Computed values

F6 Fe1 K1 Rb2 [No. 225] by r²SCAN+U => V_zz(Rb) 0.00 ×10²¹ V/m², V_zz(K) 0.00 ×10²¹ V/m², V_zz(Fe) 0.00 ×10²¹ V/m², V_zz(F) 5.10 ×10²¹ V/m², η_Q(F) 0.00
breyite (monocalcium silicate) [No. 2], neutral vacant Si site, under Si-rich conditions, 2i site with fractional coordinates 0.27, 0.77, 0.98 by DFT-r2SCAN => energy of formation 11.08 eV
Bi1.5Gd0.5Sn2O7 [No. 227], substitutionally disordered alloy by DFT-r2SCAN (remark: The cell didn't keep the structure that is given, since the atoms of one kind of site moved 0.29 Å together, so its values are those of a distorted form) => avg. interatomic distance for bonded Gd–O pairs 2.49 Å, avg. interatomic distance for bonded Bi–O pairs 2.57 Å
Br8 Rb2 Zr1 [No. 12] by DFT-HSE06 => computed minimum vertical gap between the valence and conduction bands 2.97 eV, computed fundamental gap including spin–orbit effects 2.90 eV